tetragonal CrSnAsO6 in P42nm, tetragonal by r2SCAN+U → rms atomic displacement of chromium per Cartesian direction at 0 K 0.035 Å, rms atomic displacement of tin per Cartesian direction at 0 K 0.029 Å, rms atomic displacement of arsenic per Cartesian direction at 0 K 0.030 Å, rms atomic displacement of oxygen per Cartesian direction at 0 K 0.051 Å